With PBEsol, we obtain for ZnIn2 [Fm-3m] (on the lattice of AuIn2) a mean nearest-neighbor separation of 2.834 Å and an average Zn-site bond length (8 nearest neighbors) of 2.834 Å.
Calculations on rutile-type PdF2 [P42/mnm] with PBEsol (remark: doubtful) yield a mean nearest-neighbor separation of 2.089 Å.
Calculations on ScCu2Al [Fm-3m] (on the lattice of ScCu2Ga) with PBEsol yield a mean nearest-neighbor separation of 2.642 Å and an average Al-site bond length (8 nearest neighbors) of 2.642 Å.
With PBE, we obtain for HfTiN (100) [Pmn21] (thickness t = 4.7 Å) a mean nearest-neighbor separation of 2.026 Å, a film thickness t from the outermost nuclear positions of 3.090 Å and a closest atom–atom distance of 1.934 Å.